Calculated properties

Q: What does r2SCAN+rVV10 give for Sr2CaPd3Bi4 (P-4m2)?
A: The volume is 27.1 Å³ per atom.

Task: estimate the r2SCAN+rVV10 result for I4mm Pb2ZrTiO6(100) [perovskite (110)] on P21/c SrBiO3(010).
Answer: shortest distance across 2.01 Å

Task: estimate the r2SCAN+rVV10 result for K₄Y₃ThS₈ (R-3m).
Answer: field gradient Vzz (Y) 1.61 ×10²¹ V/m², field gradient's asymmetry (Y) 0.88, field gradient Vzz (Th) 11.3 ×10²¹ V/m², field gradient's asymmetry (Th) 0.00, quadrupole coupling size (Th) 846 MHz and highest NQR line (Th) 254 MHz

Q: What does HSE06 hybrid DFT give for BaSr₂MgBr₈ (P2/m)?
A: The calculated band gap is 5.11 eV.

Task: estimate the r2SCAN+U result for CuPtO₄ (P2₁/c).
Answer: resistivity times mean free path along worst axis 52.8 ×10⁻¹⁶ Ω m² and spin polarisation of current -69 %

Task: estimate the r2SCAN meta-GGA result for Mg₃Pt₂In (Cmmm).
Answer: plasma frequency 6.00 eV, rms Fermi velocity 8.91 ×10⁵ m/s, resistivity times mean free path 12.6 ×10⁻¹⁶ Ω m², lowest plasma frequency 5.74 eV, highest plasma frequency 6.29 eV and resistivity times mean free path along best axis 11.8 ×10⁻¹⁶ Ω m²

Q: What does r2SCAN meta-GGA give for GdPd₂Ge₂ (I4/mmm)?
A: The states at the Fermi level per eV per atom of its element (Gd 5d) is 0.69, the states at the Fermi level per eV per atom of its element (Gd 4f) is 0.047, the states at the Fermi level per eV per atom of its element (Pd 4d) is 0.34, the states at the Fermi level per eV per atom of its element (Ge 4s) is 0.047 and the states at the Fermi level per eV per atom of its element (Ge 4p) is 0.35.

Task: estimate the r2SCAN+DMFT at 600 K with a fixed double counting result for Nb3AlC2 (P63/mmc).
Answer: magnetic ions' share of the states at the poorer edge of the gap by DMFT, taken as 0 if there is no gap or a wide band sets it 0.00 %

Task: estimate the r2SCAN shifted to the HSE06 gap result for CuCd₂F₈ (C2/m).
Answer: calculated onset above band gap 0.03 eV, onset of direct absorption at 10 per μm 1.02 eV, direct absorption at 589 nm 22 per μm and efficiency of an ideal solar cell 0.5 μm thick by direct absorption 30.1 %

Task: estimate the HSE06+D3(BJ) result for a 2D sheet of ordered GaTe₀.₅Se₀.₅ (C2/m) (3 layers).
Answer: surface ionization energy 5.43 eV

Q: What does r2SCAN meta-GGA give for La₃Rh₄In₄ (Immm)?
A: The interband ε2 (0.5 eV) is 67, the interband ε2 (0.75 eV) is 53, the interband ε2 (1 eV) is 36, the interband ε2 (1.25 eV) is 29, the interband ε2 (1.5 eV) is 25 and the interband ε2 (2 eV) is 21.

Task: estimate the r2SCAN + SOC result for electrons in CsPO2F2 (Pnma).
Answer: Seebeck coefficient at 900 K (doping 1e+18 per cm³) -553 μV/K, Seebeck coefficient at 900 K (doping 1e+19 per cm³) -356 μV/K and Seebeck coefficient at 900 K (doping 1e+20 per cm³) -171 μV/K